[r²SCAN+U] MgFeCr4O8 (Cm), calculated at 600 K: lattice thermal conductivity within one 100 nm grain (a) = 5.4 W/(m K), lattice thermal conductivity within one 100 nm grain (b) = 5.6 W/(m K), lattice thermal conductivity within one 100 nm grain (c) = 5.5 W/(m K)
[r2SCAN meta-GGA] La2MgPtO6 (R-3), at 300 K: lattice thermal conductivity within one 100 nm grain (a) = 1.6 W/(m K), lattice thermal conductivity within one 100 nm grain (b) = 1.6 W/(m K), lattice thermal conductivity within one 100 nm grain (c) = 1.8 W/(m K)
[r²SCAN+rVV10] Nb2PtSe2S4 (C2/m), calculated at 300 K (remark: metallic, and in good metals electrons carry most of the heat; the lattice part leaves out scattering by electrons, so may be too high): lattice thermal conductivity within one 100 nm grain (a) = 1.2 W/(m K), lattice thermal conductivity within one 100 nm grain (b) = 16 W/(m K), lattice thermal conductivity within one 100 nm grain (c) = 4.3 W/(m K)
[r²SCAN+rVV10] tetragonal CsAuCl3 perovskite (I4/mmm), calculated at 300 K: lattice thermal conductivity within one 100 nm grain (a) = 0.49 W/(m K), lattice thermal conductivity within one 100 nm grain (b) = 0.49 W/(m K), lattice thermal conductivity within one 100 nm grain (c) = 0.44 W/(m K)
[r2SCAN meta-GGA] CdBeSe2 (Cm), calculated at 600 K: lattice thermal conductivity within one 100 nm grain (a) = 1.4 W/(m K), lattice thermal conductivity within one 100 nm grain (b) = 2.5 W/(m K), lattice thermal conductivity within one 100 nm grain (c) = 1.8 W/(m K)
[r2SCAN meta-GGA] Na2PdC2 (P-3m1), calculated at 300 K: lattice thermal conductivity within one 100 nm grain (c) = 11 W/(m K)
[r²SCAN+U+rVV10] NiCo3O8 (R-3m), calculated at 300 K: lattice thermal conductivity within one 100 nm grain (a) = 85 W/(m K), lattice thermal conductivity within one 100 nm grain (b) = 85 W/(m K), lattice thermal conductivity within one 100 nm grain (c) = 2.6 W/(m K)
[r2SCAN meta-GGA] Pr4Si3S12 (R3c), calculated at 600 K: lattice thermal conductivity within one 100 nm grain (a) = 0.37 W/(m K), lattice thermal conductivity within one 100 nm grain (b) = 0.37 W/(m K), lattice thermal conductivity within one 100 nm grain (c) = 0.51 W/(m K)
[r²SCAN+U] FeGaRuO6 (P-31c), calculated at 600 K (remark: metallic, and in good metals electrons carry most of the heat; the lattice part leaves out scattering by electrons, so may be too high): lattice thermal conductivity within one 100 nm grain (a) = 2.4 W/(m K), lattice thermal conductivity within one 100 nm grain (b) = 2.4 W/(m K), lattice thermal conductivity within one 100 nm grain (c) = 2.0 W/(m K)
[r2SCAN meta-GGA] Cu3AsSe2S2 (Fmm2), calculated at 300 K: lattice thermal conductivity within one 100 nm grain (a) = 2.2 W/(m K), lattice thermal conductivity within one 100 nm grain (b) = 2.2 W/(m K), lattice thermal conductivity within one 100 nm grain (c) = 1.6 W/(m K)
[r²SCAN+rVV10] Rb2Nb3Cl9 (C2/m), at 600 K: lattice thermal conductivity within one 100 nm grain (a) = 0.37 W/(m K), lattice thermal conductivity within one 100 nm grain (b) = 0.26 W/(m K), lattice thermal conductivity within one 100 nm grain (c) = 0.32 W/(m K)
[r²SCAN+U] CrGeVO6 (P42nm), calculated at 300 K: lattice thermal conductivity within one 100 nm grain (a) = 7.3 W/(m K), lattice thermal conductivity within one 100 nm grain (b) = 7.3 W/(m K), lattice thermal conductivity within one 100 nm grain (c) = 6.7 W/(m K)